DFT results

TaSiAs (P4/nmm) | rev-vdW-DF2 | unit cell volume (6 atoms) 97.95 Å³ | volume per atom 16.33 Å³